Calculations on La4PNTe2 in P2/m with r2SCAN+rVV10 yield a reflectance (450 nm) of 27 %, a reflectance (550 nm) of 26 %, a reflectance (633 nm) of 22 % and a reflectance (650 nm) of 21 %.
Calculations on MgNi6In8 in R-3, No. 148 with r2SCAN yield a unscreened plasma energy of free electrons of 4.67 eV, a least unscreened plasma energy over polarisations of 4.18 eV, a lowest plasmon of 12.55 eV, a sunlight absorbed by an opaque piece of 45 %, a daylight through a 10 nm film of 25 % and a width of hyperbolic range of 0.00 eV.
Calculations on ScCoRhSn in F-43m with r2SCAN yield a formation energy of -0.7 eV per atom.
With r2SCAN+U, we obtain for BiFeSbO6 in P312, No. 149 (temperature: 600 K) a median free path (heat carriers) of 14 nm, a median speed (heat carriers) of 2.7 km/s and a median lifetime (heat carriers) of 4.8 ps.
With PBEsol, we obtain for Ta3MoAl2C2 in P3m1 a lowest optical phonon at the zone centre (negative if imaginary) of 67.45 cm⁻¹, a resistivity from phonons at 300 K (in the basal plane) of 12.79 μΩ cm, an electron-phonon coupling constant λ of 0.294 and an electrons' mean free path at 300 K of 8.883 nm.
Calculations on Na2FeH4 in Fmmm, No. 69 (parallel spins) with SOGGA yield a density of states within about 0.4 eV of the Fermi level of 0.394 states/eV per atom, a spin polarisation near the Fermi level of -70.19 % and a largest spin moment on one atom of 1.089 μB.
Calculations on PbZn4SSe4 in R3m, No. 160 with AM05 yield a calculated band gap of 0.7 eV.
With SG4, we obtain for ZnHgSnGeP4 in I-4, No. 82 a bulk modulus of 76 GPa.
With Boltzmann equation in r2SCAN, we obtain for CuMgInTe3 in Cm a share of the lattice thermal conductivity that is tunnelling between modes at 300 K by the Boltzmann equation in r2SCAN of 0.66 %, a ratio of the best direction's lattice thermal conductivity to the worst's at 300 K by the Boltzmann equation in r2SCAN of 1.38, a lattice thermal conductivity in its worst direction at 300 K by the Boltzmann equation in r2SCAN of 5.34 W/(m K), a mean width of the phonons, as a share of their frequency, at 300 K by the Boltzmann equation in r2SCAN of 1.48 % and a mean lattice thermal conductivity in r2SCAN at 300 K of 6.2 W/(m K).
With r2SCAN+U shifted to the HSE06 gap, we obtain for Cr(SO4)2 in P1, No. 1 a calculated onset above band gap of 0.08 eV, an onset of direct absorption at 10 per μm of 0.70 eV, a direct absorption at 589 nm of 5.2 per μm and an efficiency of an ideal solar cell 0.5 μm thick by direct absorption of 15.9 %.
With PBEsol+DMFT at 600 K with a fixed double counting, we obtain for ScFeC in P4_2/mmc, No. 131 (double counting: fixed, bands: pbesol, kelvin: 600) a magnetic ions' share of the states at the poorer edge of the gap by DMFT, taken as 0 if there is no gap or a wide band sets it of 0.00 %.
Calculations on Zn2Fe2OTe3 in P-4m2 with r2SCAN and PBEsol+U yield a largest longitudinal e of 0.18 C/m², a largest longitudinal d of 4.3 pC/N, a largest shear d of 18.7 pC/N, a size of hydrostatic d of 0.0 pC/N, a largest longitudinal g of 25.2 mV m/N and a largest thickness coupling k2 of 0.2 %.
Calculations on AgPdRhO4 in Imma, No. 74 with r2SCAN shifted to the HSE06 gap yield a calculated onset above band gap of 0.05 eV, an onset of direct absorption at 10 per μm of 1.51 eV, a direct absorption at 589 nm of 29 per μm and an efficiency of an ideal solar cell 0.5 μm thick by direct absorption of 31.0 %.
Calculations on Ag vacancy in Ag2VO2(AsO4) in P-1 (site 2i at 0.11 0.39 0.21) with r2SCAN with HSE06 band edges (remark: further charges may be stable) yield a zero phonon line (electron capture at charge 0) of 2.06 eV, a relaxation energy (electron capture at charge 0) of 0.49 eV, a mean phonon energy (electron capture at charge 0) of 60 meV, a classical barrier to nonradiative capture (electron capture at charge 0) of 1.27 eV, an emission peak if radiative (electron capture at charge 0) of 1.57 eV and an emission width at 300 K (electron capture at charge 0) of 0.44 eV.
With r2SCAN+rVV10, we obtain for C9H15N5O3 in P-1, No. 2 a bulk modulus of 18 GPa.
Calculations on MgMn(CO3)2 in R-3, No. 148 (temperature: 600 K) with r2SCAN+U yield a cubic forces at classical thermal displacements percent of harmonic of 17, a four phonon percent of heat carrying phonons scattering of 18 and a tunnelling percent of conductivity of 13.